First-principles data

HSE06 predicts that CaO10P2V2 (Fdd2) has a unit cell volume (Z = 8) of 1336 Å³.
r2SCAN gives SrMg5Se6 (C2/m) a volume of the unit cell of 531.9 Å³ and a number of formula units Z of 2.
r2SCAN predicts that Ba2O8Si2Te (P4bm) has a volume of the unit cell (26 atoms) of 420.4 Å³.
TPSS predicts that CoIrNbNi (Pmmm) has a unit-cell volume of 52.57 Å³, a number of formula units Z of 1 and a volume per atom of 13.14 Å³.
PBEsol gives SnSiO4 (C2221) a conventional cell volume of 389.9 Å³ and a number of formula units Z of 4.
r2SCAN predicts that CaCoBN (P4/nmm) has a unit cell volume (8 atoms) of 94.08 Å³ and a volume per atom of 11.76 Å³.
r2SCAN gives BeCu3Mg2 (P63/mmc) a volume of the unit cell of 159.7 Å³ and a number of formula units Z of 2.
PET-OMat-S+D3(BJ) (machine-learned potential) predicts that tin diselenide (SnSe2) (Fdd2) has a conventional cell volume (Z = 24) of 2417 Å³.
r2SCAN+rVV10 predicts that As2Nb3Rh2 (Pnma) has a unit cell volume of 439.9 Å³ and a number of atoms in the cell of 28.
SevenNet-l3i5 (machine-learned potential) predicts that Cs4HgP2 (R-3m) has a volume of the unit cell (hexagonal axes) of 1010 Å³ and a number of atoms in the cell of 21.
PBEsol gives Hg2IP (I-42d) a conventional cell volume (Z = 4) of 505.8 Å³.
r2SCAN+rVV10 gives Ga2O6Sr3 (I4/mmm) a cell volume V of 296.0 Å³, a number of formula units Z of 2 and a volume per atom of 13.46 Å³.
PBE gives K2OsF5Br (I4mm) a cell volume of 378.2 Å³, a number of formula units Z of 2 and a volume per atom of 21.01 Å³.
LDA gives Se2SnTe2Zr (P3m1) a unit cell volume (6 atoms) of 158.0 Å³.
MACE-MPA-0 (machine-learned potential) gives As4Mn4NaSc (C2/m) a unit cell volume (Z = 2) of 330.0 Å³ and a volume per atom of 16.50 Å³.
SCAN gives SnO (C2/m) a cell volume V (Z = 10) of 356.7 Å³.
PBE+U predicts that Li4Cr3AlO8 (C2) has a cell volume (32 atoms) of 286.7 Å³.
HSE06 gives HfNScTi (P-3m1) a unit cell volume (8 atoms) of 128.1 Å³.
r2SCAN+U+rVV10 predicts that BiCl6CoNa (P-31c) has a unit cell volume (Z = 2) of 452.5 Å³.
PBEsol gives CoNiPtSi3 (Pmm2) a unit cell volume (Z = 1) of 80.45 Å³ and a volume per atom of 13.41 Å³.
r2SCAN predicts that CdPb2S5Sn2 (R-3m) has a cell volume V (hexagonal axes, 30 atoms) of 735.7 Å³ and a volume per atom of 24.52 Å³.
PBEsol gives Ca6S8Sn (Fm-3m) a unit cell volume (Z = 4) of 1414 Å³ and a volume per atom of 23.57 Å³.
LDA gives barium hexafluorostannate (BaSnF6) (Fm-3m) a volume of the conventional unit cell (Z = 4) of 725.9 Å³ and a volume per atom of 22.69 Å³.
r2SCAN gives Mg2Cd2SSe3 (Cm) a conventional cell volume of 425.6 Å³ and a number of formula units Z of 2.